Computed values

DFT-r2SCAN gives CuZnF4 [C2/c] a copper phonon band centre of 210 cm-1, a zinc phonon band centre of 184 cm-1 and a fluorine phonon band centre of 301 cm-1.